DFT results

According to r2SCAN+D4, TaSe₂ (space group R-3m) has a conventional cell volume (hexagonal axes, Z = 27) of 1827 Å³.